- Sc5Ni15B (P4/mmm): PBE (remark: another spin order may be lower) magnetic moment per formula unit 0.94 μB
- CrAsSiO (P4/nmm): r2SCAN magnetic moment per formula unit 0.00 μB
- Sr3Er2O5Br2 (I4/mmm): r2SCAN (remark: 4f moments left out) magnetic moment per formula unit 0.00 μB
- Fe4Ni3H3 (R3): r2SCAN magnetic moment per formula unit 12.5 μB
- Sc2TiSe4 (Cmmm): PBEsol+SOC (remark: another spin order may be lower) magnetic moment per formula unit 0.77 μB
- ScOCl (Cmcm): r2SCAN+rVV10 magnetic moment per formula unit 0.00 μB
- URuSb2 (P4/nmm): HSE06 (remark: other calculations of this phase find no net moment) magnetic moment per formula unit 2.03 μB
- NiGaF7 (P-1): r2SCAN+rVV10 magnetic moment per formula unit 0.00 μB
- CsRb2LuCl6 (Fm-3m): r2SCAN0 magnetic moment per formula unit 0.00 μB
- Rb2PtC4 (P-3m1): r2SCAN+rVV10 magnetic moment per formula unit 0.00 μB
- Co6IrGe4 (P3m1): HSE06 (remark: another spin order may be lower) magnetic moment per formula unit 9.37 μB
- SrCaLa14 (P4/mmm): r2SCAN magnetic moment per formula unit 0.00 μB
- Co7Ga3 (C2/m): PBEsol magnetic moment per formula unit 7.54 μB
- Zr3S (P42/n): r2SCAN+rVV10 magnetic moment per formula unit 0.00 μB
- TlYTe2 (R-3m): r2SCAN+rVV10 magnetic moment per formula unit 0.00 μB
- Co2PtAl2 (I4/mmm): PBEsol (remark: another spin order may be lower) magnetic moment per formula unit 2.63 μB
- RaSi7P10 (P1): r2SCAN magnetic moment per formula unit 0.00 μB
- Mg4SiS6 (Cc): HSE06 magnetic moment per formula unit 0.00 μB
- YCo5 (P-3m1): r2SCAN (remark: the magnetic order is undecided) magnetic moment per formula unit 0.00 μB
- ZnSn5(PO4)6 (R3): r2SCAN magnetic moment per formula unit 0.00 μB
- AuNiO2 (R-3m): LDA magnetic moment per formula unit 0.61 μB
- PbHgF4 (Fddd): r2SCAN magnetic moment per formula unit 0.00 μB
- Cs4MnAs2Cl12 (R-3m): PBE (remark: other calculations of this phase find no net moment) magnetic moment per formula unit 5.00 μB
- Rb2HfI6 (P4/mnc): r2SCAN+rVV10 magnetic moment per formula unit 0.00 μB
- CoNi2Pt (P4/mmm): r2SCAN magnetic moment per formula unit 4.05 μB
- niobium dinitride (I4/mmm): r2SCAN magnetic moment per formula unit 0.00 μB
- Zr6ON2 (P-31m): r2SCAN magnetic moment per formula unit 0.00 μB
- Co2Ni2Pt5 (P4/mmm): r2SCAN magnetic moment per formula unit 7.98 μB
- Li4FeAs2 (Immm): PBEsol (remark: another spin order may be lower) magnetic moment per formula unit 2.77 μB
- CsY2CuSe4 (Cmcm): r2SCAN+rVV10 magnetic moment per formula unit 0.00 μB
- Ba(O2)3 (C2/c): r2SCAN magnetic moment per formula unit 4.00 μB
- VMoF6 (R-3): r2SCAN+U magnetic moment per formula unit 5.00 μB